Mg5Au4Bi intermetallic in P4/mmm, No. 123, gap: HSE06, wavelength: 193, period: 100, width: 30, height: 150
functional: PBEsol, with independent particles
refractive index n of the film at 193 nm: 0.86
193 nm k value of the film: 1.53